C2H6Hg2O6S2 (C2/c) by HSEsol+SOC → theoretical band gap 4.29 eV
Li2TlBi3S6 (C2/m) by hybrid DFT (HSE06) → theoretical band gap 0.85 eV
Bi2VZr3Sc3 (P-62m) by HSE12 → theoretical band gap 0.00 eV
Ag2ZnHfTe4 (I-4) by hybrid DFT (HSE06) → theoretical band gap 1.66 eV